Calculated properties

## Ga4 Ni3 Pd1 Y2 (No. 115)
DFT-r2SCAN results
electronic DOS at the Fermi energy: 0.58 per eV per atom

## SnSe (Fmm2)
r²SCAN+rVV10 results
electronic DOS at the Fermi energy: 0.044 per eV per atom

## Al1 Nb2 Ni3 (No. 194)
DFT-r2SCAN results
electronic DOS at the Fermi energy: 0.94 per eV per atom

## Cu1 In1 Pr1 (No. 189)
DFT-r2SCAN results
electronic DOS at the Fermi energy: 0.61 per eV per atom

## BaMgPtGa2 (Imm2)
DFT-r2SCAN results
electronic DOS at the Fermi energy: 0.41 per eV per atom

## Sc3PtO (Cmcm)
DFT-r2SCAN results
electronic DOS at the Fermi energy: 0.73 per eV per atom

## VNiGa (I4mm)
DFT-r2SCAN results
electronic DOS at the Fermi energy: 0.71 per eV per atom

## Co3Pd4 (C2/m)
DFT-r2SCAN results
electronic DOS at the Fermi energy: 0.68 per eV per atom

## Pd4Sn (Fdd2)
DFT-r2SCAN results
electronic DOS at the Fermi energy: 0.45 per eV per atom

## Cs3SrAs2O6 (P-3m1)
DFT-r2SCAN results
electronic DOS at the Fermi energy: 0.40 per eV per atom

## Ge3 Mg1 Pd4 Sr2 (No. 115)
DFT-r2SCAN results
electronic DOS at the Fermi energy: 0.52 per eV per atom

## Ba1 Ga2 Pd2 (No. 14)
DFT-r2SCAN results
electronic DOS at the Fermi energy: 0.41 per eV per atom

## Ag3 Ca2 Sn5 (No. 36)
DFT-r2SCAN results
electronic DOS at the Fermi energy: 0.39 per eV per atom

## TiNiP (Pnma)
DFT-r2SCAN results
electronic DOS at the Fermi energy: 0.62 per eV per atom

## As1 Cu1 Pt1 S2 (No. 36)
DFT-r2SCAN results
electronic DOS at the Fermi energy: 0.036 per eV per atom

## Al3 Mn1 Si2 Y3 (No. 189)
DFT-r2SCAN results
electronic DOS at the Fermi energy: 0.39 per eV per atom

## La2Cr3Si4 (P21/c)
DFT-r2SCAN results
electronic DOS at the Fermi energy: 0.38 per eV per atom

## RhIr (C2/m)
DFT-r2SCAN results
electronic DOS at the Fermi energy: 0.94 per eV per atom

## Ni4Pt2Ga (P1)
DFT-r2SCAN results
electronic DOS at the Fermi energy: 0.74 per eV per atom

## Au2 Ba5 Rh1 (No. 55)
DFT-r2SCAN results
electronic DOS at the Fermi energy: 0.71 per eV per atom

## Al1 Sc1 Ti1 (No. 194)
DFT-r2SCAN results
electronic DOS at the Fermi energy: 0.44 per eV per atom

## Au2 Ba1 In1 Mg1 (No. 119)
DFT-r2SCAN results
electronic DOS at the Fermi energy: 0.55 per eV per atom

## Co1 Ge2 Sm1 (No. 63)
DFT-r2SCAN results
electronic DOS at the Fermi energy: 0.44 per eV per atom

## Co1 Ga8 Lu2 (No. 123)
DFT-r2SCAN results
electronic DOS at the Fermi energy: 0.35 per eV per atom